Computed values

Within HSE06+D3, AgI2O8V [#56] is found to have a heat of formation of -0.80 eV per atom.